## GaCdPS in No. 160
r2SCAN+SOC results
a-axis Seebeck coefficient αa (undoped, T = 900 K): -465 μV K⁻¹
intrinsic Seebeck coefficient along the c axis at 900 K: -768 μV K⁻¹